Compound; Space group; experimental value; Functional; Bulk modulus [GPa]
trigonal lead germanate (Pb5Ge3O11); No. 143; bulk modulus 39.44 GPa (trigonal, single crystal, 298 K, Hill average of single-crystal constants, adiabatic, resonance); PBE; 31
cubic La3AsO; No. 221; -; r2SCAN+rVV10; 85